compound  space group  theory  excess enthalpy over a mechanical mixture of Cmcm Mg$_2$AgF$_5$ and Cmcm Zn$_2$AgF$_5$ [meV per atom]
ordered Mg$_{0.5}$Zn$_{1.5}$AgF$_5$  Cm, no. 8  DFT (r2SCAN)  0.216